Simulation summary

crystal, symmetry, case, functional, remark, surface energy [J/m2]
sodium silver fluoride NaAgF4, No. 140, "(001) facet, outermost layer half a layer of Na, subsurface 2 F", r²SCAN, -, 0.50
hafnium niobium titanium carbide Hf2Nb3TiC6, No. 12, "(110) facet, film 9.0 angstroms in thickness", rev-vdW-DF2, doubtful: it includes the strain energy of another functional's geometry, 2.76
LaPO4(011), No. 14, -, r²SCAN, -, 0.62
Mg5Pd2 intermetallic, No. 194, (10-11) facet, r²SCAN, -, 1.01
bismuth indium telluride BiInTe, No. 62, (301) facet, r2SCAN+rVV10, perhaps lowered by a distortion, 0.49
InCdSbSe(11-20), No. 160, film 13.4 angstroms in thickness, HSE06, -, 0.32
Sc2MnSe2S2(211), No. 74, -, r²SCAN, -, 0.70
YGe3, Cmcm, (111) surface, r²SCAN, -, 0.98
barium lanthanum copper telluride BaLaCuTe3, No. 62, (101) facet, r²SCAN, -, 0.38
manganese cobalt gallium silicide Mn2Co4GaSi, No. 166, "(0001) facet, outermost layer half a layer of Ga, subsurface Co", r²SCAN, -, 2.67
CaCoSi, P4/nmm, (001) surface, r²SCAN, -, 0.46
ScHfSn intermetallic, No. 129, (001) facet, r²SCAN, -, 0.79
ScAsTe(100), No. 129, film 9.7 angstroms in thickness, PBEsol, -, 0.98
Ca3Au4 intermetallic, No. 148, "(14-50) facet, outermost layer Au, subsurface Ca", r²SCAN, -, 0.72
PbCrO4B(001), No. 62, "outermost layer Pb, subsurface B, 2 O and O", r2SCAN+U, -, 0.91
Ti4PdCu intermetallic, No. 65, (010) facet, r²SCAN, -, 1.87